r2SCAN+U gives CaFeO12P3Sn [R3c, rhombohedral] a P 3p electron count per atom (filled states) of 1.0, a band center ε_3p − E_VBM of occupied P states of -5.16 eV, an O 2p electron count per atom (filled states) of 5.1 and a band center ε_2p − E_VBM of occupied O states of -2.93 eV.
r2SCAN meta-GGA gives GaNi2Zr2 [P4/mbm, tetragonal] a Ga 4p electron count per atom (filled states) of 2.5 and an EF-referenced center of mass of the occupied Ga 4p partial DOS of -2.72 eV.
r2SCAN meta-GGA gives GaO5PbTa [C2/c, monoclinic] a Pb 6s electron count per atom (filled states) of 1.9, a band center ε_6s − E_VBM of occupied Pb states of -5.54 eV, a Pb 6p electron count per atom (filled states) of 0.8, a band center ε_6p − E_VBM of occupied Pb states of -3.45 eV, a Ga 4s electron count per atom (filled states) of 0.5 and a band center ε_4s − E_VBM of occupied Ga states of -6.34 eV.
r2SCAN+U predicts that orthorhombic perovskite FeO3Sm has a Sm 5d electron count per atom (filled states) of 1.2, a band center ε_5d − E_VBM of occupied Sm states of -3.05 eV, a Fe 3d electron count per atom (filled states) of 5.7, a band center ε_3d − E_VBM of occupied Fe states of -5.46 eV, an O 2p electron count per atom (filled states) of 5.0 and a band center ε_2p − E_VBM of occupied O states of -2.47 eV.
r2SCAN+U predicts that Cl8Na2NpPu [P2/m, monoclinic] has a Cl 3p electron count per atom (filled states) of 5.5 and a band center ε_3p − E_VBM of occupied Cl states of -3.11 eV.
r2SCAN+U predicts that CrF8Sc2 [C2/m, monoclinic] has a Sc 3d electron count per atom (filled states) of 1.0, a band center ε_3d − E_VBM of occupied Sc states of -6.96 eV, a Cr 3d electron count per atom (filled states) of 4.3, a band center ε_3d − E_VBM of occupied Cr states of -1.65 eV, a F 2p electron count per atom (filled states) of 5.6 and a band center ε_2p − E_VBM of occupied F states of -6.26 eV.
r2SCAN meta-GGA gives AlLa4Ru [C2/c, monoclinic] a La 5d electron count per atom (filled states) of 2.2, an EF-referenced center of mass of the occupied La 5d partial DOS of -1.50 eV, a La 4f electron count per atom (filled states) of 0.2, an EF-referenced center of mass of the occupied La 4f partial DOS of -1.34 eV, a Ru 4d electron count per atom (filled states) of 7.3 and an EF-referenced center of mass of the occupied Ru 4d partial DOS of -2.21 eV.
r2SCAN+rVV10 predicts that Ba2GeS4 [Ama2] has a Ba 5p electron count per atom (filled states) of 6.0, a band center ε_5p − E_VBM of occupied Ba states of -11.70 eV, a Ge 4s electron count per atom (filled states) of 1.2, a band center ε_4s − E_VBM of occupied Ge states of -9.36 eV, a Ge 4p electron count per atom (filled states) of 2.2 and a S 3p electron count per atom (filled states) of 5.0.
r2SCAN meta-GGA gives YNi9In2 [P4/mbm] an In 5p electron count per atom (filled states) of 2.5 and an EF-referenced center of mass of the occupied In 5p partial DOS of -3.98 eV.
r2SCAN+rVV10 gives Ag2FO4S [C2, monoclinic] an Ag 4d electron count per atom (filled states) of 9.7, an EF-referenced center of mass of the occupied Ag 4d partial DOS of -2.29 eV, a S 3p electron count per atom (filled states) of 1.2, an EF-referenced center of mass of the occupied S 3p partial DOS of -7.41 eV, an O 2p electron count per atom (filled states) of 4.9 and an EF-referenced center of mass of the occupied O 2p partial DOS of -4.32 eV.
r2SCAN meta-GGA gives AuFeV [I4mm, tetragonal] a V 3d electron count per atom (filled states) of 3.9, an EF-referenced center of mass of the occupied V 3d partial DOS of -1.85 eV, a Fe 3d electron count per atom (filled states) of 6.6, an EF-referenced center of mass of the occupied Fe 3d partial DOS of -3.03 eV, an Au 5d electron count per atom (filled states) of 9.6 and an EF-referenced center of mass of the occupied Au 5d partial DOS of -5.19 eV.
r2SCAN+rVV10 gives C7H7ClN2S [P-1, triclinic] a S 3p electron count per atom (filled states) of 4.4, a band center ε_3p − E_VBM of occupied S states of -1.12 eV, a Cl 3p electron count per atom (filled states) of 5.1 and a band center ε_3p − E_VBM of occupied Cl states of -3.48 eV.
r2SCAN meta-GGA gives RhSnV6 [Pm-3, cubic] a Sn 5p electron count per atom (filled states) of 3.2 and an EF-referenced center of mass of the occupied Sn 5p partial DOS of -3.86 eV.
r2SCAN meta-GGA predicts that ε-HMg2O5P has a H 1s electron count per atom (filled states) of 0.3, a band center ε_1s − E_VBM of occupied H states of -4.82 eV, a P 3p electron count per atom (filled states) of 1.0, a band center ε_3p − E_VBM of occupied P states of -4.79 eV, an O 2p electron count per atom (filled states) of 5.2 and a band center ε_2p − E_VBM of occupied O states of -2.45 eV.
r2SCAN meta-GGA gives As2CaRh [Pnma, orthorhombic] a Rh 4d electron count per atom (filled states) of 8.2, an EF-referenced center of mass of the occupied Rh 4d partial DOS of -3.46 eV, an As 4s electron count per atom (filled states) of 1.7, an EF-referenced center of mass of the occupied As 4s partial DOS of -11.50 eV, an As 4p electron count per atom (filled states) of 3.8 and an EF-referenced center of mass of the occupied As 4p partial DOS of -3.71 eV.
r2SCAN meta-GGA predicts that TmP5 [P21/m] has a Tm 5d electron count per atom (filled states) of 1.9, a band center ε_5d − E_VBM of occupied Tm states of -2.92 eV, a P 3p electron count per atom (filled states) of 3.5 and a band center ε_3p − E_VBM of occupied P states of -3.84 eV.
r2SCAN meta-GGA predicts that BMoNi [Pnma, orthorhombic] has a Mo 4d electron count per atom (filled states) of 5.2, an EF-referenced center of mass of the occupied Mo 4d partial DOS of -3.52 eV, a Ni 3d electron count per atom (filled states) of 8.7, an EF-referenced center of mass of the occupied Ni 3d partial DOS of -2.94 eV, a B 2p electron count per atom (filled states) of 2.7 and an EF-referenced center of mass of the occupied B 2p partial DOS of -4.47 eV.
r2SCAN meta-GGA predicts that La2Ir4Sn3Sb [P-4m2] has a Sb 5p electron count per atom (filled states) of 3.2 and an EF-referenced center of mass of the occupied Sb 5p partial DOS of -4.23 eV.
r2SCAN+rVV10 predicts that C8H12Cu2O8P2 [P2_1/c, monoclinic] has a P 3p electron count per atom (filled states) of 1.3, a band center ε_3p − E_VBM of occupied P states of -6.00 eV, an O 2p electron count per atom (filled states) of 5.1 and a band center ε_2p − E_VBM of occupied O states of -4.17 eV.
r2SCAN meta-GGA predicts that Ag3BaSr2 [P4/mmm, tetragonal] has a Ba 5p electron count per atom (filled states) of 6.0, an EF-referenced center of mass of the occupied Ba 5p partial DOS of -14.37 eV, an Ag 4d electron count per atom (filled states) of 9.9 and an EF-referenced center of mass of the occupied Ag 4d partial DOS of -4.91 eV.
r2SCAN meta-GGA gives ZrTi2Ni3PdAs4 [Pm] a Zr 4d electron count per atom (filled states) of 3.2, an EF-referenced center of mass of the occupied Zr 4d partial DOS of -3.04 eV, a Ti 3d electron count per atom (filled states) of 2.9, an EF-referenced center of mass of the occupied Ti 3d partial DOS of -2.29 eV, a Ni 3d electron count per atom (filled states) of 8.9 and an EF-referenced center of mass of the occupied Ni 3d partial DOS of -2.20 eV.
r2SCAN meta-GGA gives CuPt2Sn [Pmmn, orthorhombic] a Sn 5p electron count per atom (filled states) of 2.8 and an EF-referenced center of mass of the occupied Sn 5p partial DOS of -4.89 eV.
r2SCAN meta-GGA predicts that CsScH2As2O8 [P-1] has a Cs 5p electron count per atom (filled states) of 6.0, a band center ε_5p − E_VBM of occupied Cs states of -5.80 eV, a Sc 3d electron count per atom (filled states) of 1.1, a band center ε_3d − E_VBM of occupied Sc states of -2.58 eV, a H 1s electron count per atom (filled states) of 0.3 and a band center ε_1s − E_VBM of occupied H states of -6.56 eV.
r2SCAN meta-GGA predicts that BaGePt2Sb [P2_1/m, monoclinic] has a Ge 4p electron count per atom (filled states) of 3.0, an EF-referenced center of mass of the occupied Ge 4p partial DOS of -3.12 eV, a Sb 5s electron count per atom (filled states) of 1.7, an EF-referenced center of mass of the occupied Sb 5s partial DOS of -9.87 eV, a Sb 5p electron count per atom (filled states) of 3.6 and an EF-referenced center of mass of the occupied Sb 5p partial DOS of -3.70 eV.
r2SCAN meta-GGA gives BiO6SbSr2 [P2_1/c, monoclinic] a Sb 5p electron count per atom (filled states) of 1.1, a band center ε_5p − E_VBM of occupied Sb states of -4.91 eV, an O 2p electron count per atom (filled states) of 5.2 and a band center ε_2p − E_VBM of occupied O states of -2.65 eV.
r2SCAN meta-GGA gives B2Ba3N4 [P2_12_12_1, orthorhombic] a Ba 5p electron count per atom (filled states) of 5.9, a band center ε_5p − E_VBM of occupied Ba states of -11.63 eV, a B 2p electron count per atom (filled states) of 1.6, a band center ε_2p − E_VBM of occupied B states of -2.63 eV, a N 2p electron count per atom (filled states) of 4.5 and a band center ε_2p − E_VBM of occupied N states of -1.87 eV.
r2SCAN+rVV10 predicts that C13H18O2 [P-1] has a C 2p electron count per atom (filled states) of 2.9, a band center ε_2p − E_VBM of occupied C states of -4.07 eV, a H 1s electron count per atom (filled states) of 0.7, a band center ε_1s − E_VBM of occupied H states of -4.48 eV, an O 2p electron count per atom (filled states) of 4.5 and a band center ε_2p − E_VBM of occupied O states of -3.29 eV.
r2SCAN+U gives thortveitite-type As2Cu2O7 a Cu 3d electron count per atom (filled states) of 9.2, a band center ε_3d − E_VBM of occupied Cu states of -3.34 eV, an As 4s electron count per atom (filled states) of 0.6, a band center ε_4s − E_VBM of occupied As states of -9.52 eV, an As 4p electron count per atom (filled states) of 1.2 and a band center ε_4p − E_VBM of occupied As states of -5.73 eV.
r2SCAN meta-GGA gives AsAuOS [P2_1, monoclinic] an O 2p electron count per atom (filled states) of 4.8, a band center ε_2p − E_VBM of occupied O states of -4.11 eV, a S 3p electron count per atom (filled states) of 4.5 and a band center ε_3p − E_VBM of occupied S states of -3.30 eV.
r2SCAN meta-GGA predicts that FeNiPd4 [Cmmm, orthorhombic] has a Fe 3d electron count per atom (filled states) of 6.4, an EF-referenced center of mass of the occupied Fe 3d partial DOS of -4.06 eV, a Ni 3d electron count per atom (filled states) of 8.7, an EF-referenced center of mass of the occupied Ni 3d partial DOS of -2.10 eV, a Pd 4d electron count per atom (filled states) of 9.3 and an EF-referenced center of mass of the occupied Pd 4d partial DOS of -3.05 eV.
r2SCAN meta-GGA gives InLi4O6Os [C2, monoclinic] an In 5s electron count per atom (filled states) of 0.5, a band center ε_5s − E_VBM of occupied In states of -5.83 eV, an In 5p electron count per atom (filled states) of 0.7, a band center ε_5p − E_VBM of occupied In states of -4.64 eV, an Os 5d electron count per atom (filled states) of 5.3 and a band center ε_5d − E_VBM of occupied Os states of -4.23 eV.
r2SCAN meta-GGA gives Ca3Ga2GeSi [Imm2, orthorhombic] a Ga 4s electron count per atom (filled states) of 1.1, an EF-referenced center of mass of the occupied Ga 4s partial DOS of -7.19 eV, a Ga 4p electron count per atom (filled states) of 2.7, an EF-referenced center of mass of the occupied Ga 4p partial DOS of -3.08 eV, a Ge 4s electron count per atom (filled states) of 1.5 and an EF-referenced center of mass of the occupied Ge 4s partial DOS of -8.51 eV.